{"formula": "orthorhombic Rb2SiAs2", "sg": "No. 72", "xc": "HSE06 + SOC", "undoped thermopower at 900 K with ∇T along a [uV/K]": -678, "intrinsic Seebeck coefficient along the b axis at 900 K [uV/K]": 219, "intrinsic Seebeck coefficient along the c axis at 900 K [uV/K]": -109}
{"formula": "tetragonal platinum(II) sulfide", "sg": "No. 84", "xc": "r²SCAN + SOC", "remark": "The undoped crystal's own electrons and holes change the coefficient by 10 μV/K or more up to 10¹⁹ per cm³ at 600 K and up to 10²⁰ at 900 K, and the second set's often at heavier doping and lower temperature too. Those values, of which some even have their sign reversed, hang on the gap, and on giving electrons and holes the same relaxation time. r2SCAN usually makes a gap too narrow. HSE06 gives these bands a gap of 1.19 eV", "undoped thermopower at 300 K with ∇T along a [uV/K]": -79, "undoped thermopower at 600 K with ∇T along a [uV/K]": -68, "undoped thermopower at 900 K with ∇T along a [uV/K]": -65, "intrinsic Seebeck coefficient along the c axis at 300 K [uV/K]": -394, "intrinsic Seebeck coefficient along the c axis at 600 K [uV/K]": -190, "intrinsic Seebeck coefficient along the c axis at 900 K [uV/K]": -119}
{"formula": "orthorhombic lanthanum tritelluride", "sg": "No. 63", "xc": "r²SCAN + SOC", "remark": "The undoped crystal's own electrons and holes change the coefficient by 10 μV/K or more up to 10²¹ per cm³ at 300 K, up to 10²¹ at 600 K and up to 10²¹ at 900 K, and the second set's often at heavier doping and lower temperature too. Those values, of which some even have their sign reversed, hang on the overlap, and on giving electrons and holes the same relaxation time. r2SCAN can close a real gap. HSE06 gives these bands no gap", "undoped thermopower at 300 K with ∇T along a [uV/K]": -2, "intrinsic Seebeck coefficient along the b axis at 900 K [uV/K]": 83}
{"formula": "rhombohedral zirconium monochloride", "sg": "No. 166", "xc": "r²SCAN + SOC", "remark": "The undoped crystal's own electrons and holes change the coefficient by 10 μV/K or more up to 10²⁰ per cm³ at 300 K, up to 10²⁰ at 600 K and up to 10²¹ at 900 K, and the second set's often at heavier doping and lower temperature too. Those values, of which some even have their sign reversed, hang on the overlap, and on giving electrons and holes the same relaxation time. r2SCAN can close a real gap. HSE06 gives these bands no gap", "intrinsic Seebeck coefficient at 300 K [uV/K]": -38, "intrinsic Seebeck coefficient at 600 K [uV/K]": -44, "intrinsic Seebeck coefficient at 900 K [uV/K]": -47}
{"formula": "Cs2P3", "sg": "Fmmm", "xc": "HSE06 + SOC", "undoped thermopower at 900 K with ∇T along a [uV/K]": -128, "intrinsic Seebeck coefficient along the b axis at 900 K [uV/K]": 215, "intrinsic Seebeck coefficient along the c axis at 900 K [uV/K]": -280}
{"formula": "tetragonal ordered Sn0.8Ge0.2Te", "sg": "No. 79", "xc": "r²SCAN + SOC", "remark": "The undoped crystal's own electrons and holes change the coefficient by 10 μV/K or more up to 10¹⁹ per cm³ at 600 K and up to 10²⁰ at 900 K, and the second set's often at heavier doping and lower temperature too. Those values hang on the gap, and on giving electrons and holes the same relaxation time. r2SCAN usually makes a gap too narrow. HSE06 gives these bands a gap of 0.35 eV", "intrinsic Seebeck coefficient at 300 K [uV/K]": 71, "intrinsic Seebeck coefficient at 600 K [uV/K]": 77, "intrinsic Seebeck coefficient at 900 K [uV/K]": 59}
{"formula": "monoclinic Ga3AsTeSe2", "sg": "No. 8", "xc": "r²SCAN + SOC", "remark": "The undoped crystal's own electrons and holes change the coefficient by 10 μV/K or more up to 10¹⁸ per cm³ at 600 K and up to 10¹⁹ at 900 K, and the second set's often at heavier doping and lower temperature too. Those values, of which some even have their sign reversed, hang on the gap, and on giving electrons and holes the same relaxation time. r2SCAN usually makes a gap too narrow. HSE06 gives these bands a gap of 0.85 eV", "intrinsic Seebeck coefficient at 300 K [uV/K]": -377, "intrinsic Seebeck coefficient at 600 K [uV/K]": -214, "intrinsic Seebeck coefficient at 900 K [uV/K]": -164}
{"formula": "tetragonal Ta2La3N5Se2", "sg": "No. 139", "xc": "HSE06 + SOC", "undoped thermopower at 600 K with ∇T along a [uV/K]": -324, "undoped thermopower at 900 K with ∇T along a [uV/K]": -236, "intrinsic Seebeck coefficient along the c axis at 600 K [uV/K]": 880, "intrinsic Seebeck coefficient along the c axis at 900 K [uV/K]": 648}
{"formula": "tetragonal Ag2SrGe2", "sg": "No. 139", "xc": "r²SCAN + SOC", "remark": "The undoped crystal's own electrons and holes change the coefficient by 10 μV/K or more up to 10²⁰ per cm³ at 300 K, up to 10²¹ at 600 K and up to 10²¹ at 900 K, and the second set's often at heavier doping and lower temperature too. Those values hang on the overlap, and on giving electrons and holes the same relaxation time. r2SCAN can close a real gap", "undoped thermopower at 300 K with ∇T along a [uV/K]": -2, "undoped thermopower at 600 K with ∇T along a [uV/K]": -3, "undoped thermopower at 900 K with ∇T along a [uV/K]": -3, "intrinsic Seebeck coefficient along the c axis at 300 K [uV/K]": 6, "intrinsic Seebeck coefficient along the c axis at 600 K [uV/K]": 11, "intrinsic Seebeck coefficient along the c axis at 900 K [uV/K]": 15}
{"formula": "IrBr3", "sg": "C2/m", "xc": "r²SCAN + SOC", "Seebeck coefficient along the most conductive principal axis at 900 K without doping [uV/K]": -188, "Seebeck coeff. (intrinsic, 2nd most conductive direction, 900 K) [uV/K]": -704, "intrinsic Seebeck coefficient along the least conductive principal axis at 900 K [uV/K]": 358}
{"formula": "trigonal Cu2CaS2", "sg": "No. 164", "xc": "r²SCAN + SOC", "undoped thermopower at 900 K with ∇T along a [uV/K]": -495, "intrinsic Seebeck coefficient along the c axis at 900 K [uV/K]": -643}
{"formula": "tetragonal GaLa5Se8", "sg": "No. 82", "xc": "r²SCAN + SOC", "undoped thermopower at 900 K with ∇T along a [uV/K]": 291, "intrinsic Seebeck coefficient along the c axis at 900 K [uV/K]": -688}
{"formula": "Ruddlesden–Popper SnCs2I2Cl2", "xc": "r²SCAN + SOC", "intrinsic Seebeck coefficient at 900 K [uV/K]": 48}
{"formula": "orthorhombic HgAg2SiSe2S2", "sg": "No. 42", "xc": "HSE06 + SOC", "intrinsic Seebeck coefficient at 600 K [uV/K]": -599, "intrinsic Seebeck coefficient at 900 K [uV/K]": -412}
{"formula": "CdZn3O4", "sg": "P3m1", "xc": "r²SCAN + SOC", "remark": "The undoped crystal's own electrons and holes change the coefficient by 10 μV/K or more up to 10¹⁸ per cm³ at 600 K and up to 10¹⁹ at 900 K, and the second set's often at heavier doping and lower temperature too. Those values, of which some even have their sign reversed, hang on the gap, and on giving electrons and holes the same relaxation time. r2SCAN usually makes a gap too narrow. HSE06 gives these bands a gap of 1.70 eV", "undoped thermopower at 600 K with ∇T along a [uV/K]": -380, "undoped thermopower at 900 K with ∇T along a [uV/K]": -252, "intrinsic Seebeck coefficient along the c axis at 600 K [uV/K]": -487, "intrinsic Seebeck coefficient along the c axis at 900 K [uV/K]": -335}
{"formula": "NaCuZrS3", "sg": "Cmcm", "xc": "r²SCAN + SOC", "remark": "The undoped crystal's own electrons and holes change the coefficient by 10 μV/K or more up to 10¹⁸ per cm³ at 600 K and up to 10¹⁹ at 900 K, and the second set's often at heavier doping and lower temperature too. Those values hang on the gap, and on giving electrons and holes the same relaxation time. r2SCAN usually makes a gap too narrow. HSE06 gives these bands a gap of 1.40 eV", "undoped thermopower at 600 K with ∇T along a [uV/K]": -65, "undoped thermopower at 900 K with ∇T along a [uV/K]": -84, "intrinsic Seebeck coefficient along the b axis at 600 K [uV/K]": -707, "intrinsic Seebeck coefficient along the b axis at 900 K [uV/K]": -387, "intrinsic Seebeck coefficient along the c axis at 600 K [uV/K]": 669, "intrinsic Seebeck coefficient along the c axis at 900 K [uV/K]": 514}
{"formula": "HgCdTe2", "sg": "Pmn21", "xc": "HSE06 + SOC", "intrinsic Seebeck coefficient along the c axis at 300 K [uV/K]": -697, "intrinsic Seebeck coefficient along the c axis at 600 K [uV/K]": -339, "intrinsic Seebeck coefficient along the c axis at 900 K [uV/K]": -224}
{"formula": "orthorhombic Ga5Ca3", "sg": "No. 63", "xc": "r²SCAN + SOC", "remark": "The undoped crystal's own electrons and holes change the coefficient by 10 μV/K or more up to 10²¹ per cm³ at 300 K, up to 10²¹ at 600 K and up to 10²¹ at 900 K, and the second set's often at heavier doping and lower temperature too. Those values hang on the overlap, and on giving electrons and holes the same relaxation time. r2SCAN can close a real gap. HSE06 gives these bands no gap", "intrinsic Seebeck coefficient at 300 K [uV/K]": 5, "intrinsic Seebeck coefficient at 600 K [uV/K]": 12, "intrinsic Seebeck coefficient at 900 K [uV/K]": 20}
{"formula": "tetragonal Ni2WC8N8", "sg": "No. 140", "xc": "r²SCAN + SOC", "remark": "The undoped crystal's own electrons and holes change the coefficient by 10 μV/K or more up to 10¹⁸ per cm³ at 900 K, and the second set's often at heavier doping and lower temperature too. Those values hang on the gap, and on giving electrons and holes the same relaxation time. r2SCAN usually makes a gap too narrow", "undoped thermopower at 600 K with ∇T along a [uV/K]": 248, "intrinsic Seebeck coefficient along the c axis at 600 K [uV/K]": 501, "intrinsic Seebeck coefficient along the c axis at 900 K [uV/K]": 370}
{"formula": "rhombohedral AlFe4VSi2", "sg": "No. 166", "xc": "r²SCAN + SOC", "remark": "The undoped crystal's own electrons and holes change the coefficient by 10 μV/K or more up to 10¹⁸ per cm³ at 600 K and up to 10¹⁹ at 900 K, and the second set's often at heavier doping and lower temperature too. Those values hang on the gap, and on giving electrons and holes the same relaxation time", "intrinsic Seebeck coefficient at 600 K [uV/K]": 426, "intrinsic Seebeck coefficient at 900 K [uV/K]": 309}
{"formula": "monoclinic Hg2As3Br", "sg": "No. 15", "xc": "r²SCAN + SOC", "remark": "The undoped crystal's own electrons and holes change the coefficient by 10 μV/K or more up to 10¹⁸ per cm³ at 900 K, and the second set's often at heavier doping and lower temperature too. Those values hang on the gap, and on giving electrons and holes the same relaxation time. r2SCAN usually makes a gap too narrow. HSE06 gives these bands a gap of 1.45 eV", "Seebeck coefficient along the most conductive principal axis at 600 K without doping [uV/K]": -412, "Seebeck coefficient along the most conductive principal axis at 900 K without doping [uV/K]": -309, "Seebeck coeff. (intrinsic, 2nd most conductive direction, 600 K) [uV/K]": -518, "Seebeck coeff. (intrinsic, 2nd most conductive direction, 900 K) [uV/K]": -357, "intrinsic Seebeck coefficient along the least conductive principal axis at 600 K [uV/K]": -183, "intrinsic Seebeck coefficient along the least conductive principal axis at 900 K [uV/K]": -152}
{"formula": "tetragonal Ru2CaP2", "sg": "No. 139", "xc": "r²SCAN + SOC", "remark": "The undoped crystal's own electrons and holes change the coefficient by 10 μV/K or more up to 10²¹ per cm³ at 300 K, up to 10²¹ at 600 K and up to 10²¹ at 900 K, and the second set's often at heavier doping and lower temperature too. Those values, of which some even have their sign reversed, hang on the overlap, and on giving electrons and holes the same relaxation time. r2SCAN can close a real gap. HSE06 gives these bands no gap", "undoped thermopower at 300 K with ∇T along a [uV/K]": -1, "undoped thermopower at 600 K with ∇T along a [uV/K]": -2, "undoped thermopower at 900 K with ∇T along a [uV/K]": -2, "intrinsic Seebeck coefficient along the c axis at 300 K [uV/K]": 0, "intrinsic Seebeck coefficient along the c axis at 600 K [uV/K]": -1, "intrinsic Seebeck coefficient along the c axis at 900 K [uV/K]": -2}
{"formula": "cubic Ga7Pt3", "sg": "No. 229", "xc": "HSE06 + SOC", "intrinsic Seebeck coefficient at 300 K [uV/K]": -1, "intrinsic Seebeck coefficient at 600 K [uV/K]": -1, "intrinsic Seebeck coefficient at 900 K [uV/K]": -2}
{"formula": "Nb2PdSe2S4", "sg": "C2/m", "xc": "r²SCAN + SOC", "remark": "The undoped crystal's own electrons and holes change the coefficient by 10 μV/K or more up to 10²¹ per cm³ at 300 K, up to 10²¹ at 600 K and up to 10²¹ at 900 K, and the second set's often at heavier doping and lower temperature too. Those values, of which some even have their sign reversed, hang on the overlap, and on giving electrons and holes the same relaxation time. r2SCAN can close a real gap", "intrinsic Seebeck coefficient along the least conductive principal axis at 600 K [uV/K]": -39, "intrinsic Seebeck coefficient along the least conductive principal axis at 900 K [uV/K]": -70}